Calculated properties

Hf2YKO6 in Amm2 / revPBE / conventional cell volume (20 atoms): 285.8 Å³
GaIn2ScO6 in R3 / SevenNet-l3i5 (machine-learned potential) / unit cell volume (hexagonal axes): 363.2 Å³ / number of atoms in the cell: 30
thortveitite-type Ca2As2O7 in C2/m / r2SCAN / unit cell volume (22 atoms): 316.6 Å³
SrBaN6Cl2 in Pm / B3LYP+SOC / unit cell volume: 192.1 Å³ / number of atoms in the cell: 10
Mg4Ag3In in P4/mmm / r2SCAN+D3(BJ) / unit cell volume: 148.3 Å³ / number of formula units Z: 1
HfTi2C3 in I4/mmm / r2SCAN / unit cell volume: 132.0 Å³ / number of atoms in the cell: 12
AlSc3 in P63/mmc / PET-OMAD-S (machine-learned potential) / unit cell volume: 167.9 Å³ / number of atoms in the cell: 8
GaLa in Cmcm / PBEsol / unit-cell volume (Z = 8): 388.3 Å³ / volume per atom: 24.27 Å³
simple cubic elemental antimony / WC / cell volume (1 atom): 28.82 Å³
Sn2Au in R-3m / LDA / volume of the unit cell (hexagonal axes, 9 atoms): 218.2 Å³
ordered CdI0.5Br1.5 in Pm / HSE06+D3 / unit cell volume: 178.0 Å³ / number of atoms in the cell: 6 / volume per atom: 29.66 Å³
Ge2PbC2 in C2/m / PBEsol / unit cell volume (Z = 4): 309.7 Å³ / volume per atom: 15.48 Å³